Simulation summary

Task: estimate the HSE06 result for a F_O center in Ag2CuAsO4 (P1) (Wyckoff position 1a (0.09, 0.26, 0.26)).
Answer: (+1/0) donor level above the valence band 0.90 eV, (+1/0) donor level below the conduction band 0.20 eV, (0/-1) acceptor level above the valence band 0.94 eV and (0/-1) acceptor level below the conduction band 0.16 eV

Task: estimate the r2SCAN with HSE06 band edges result for a Si_Mg center in MgSiAsP (Cc).
Answer: (+2/+1) double donor level above the valence band 1.22 eV, (+2/+1) double donor level below the conduction band 0.64 eV, (+1/0) donor level above the valence band 1.53 eV and (+1/0) donor level below the conduction band 0.33 eV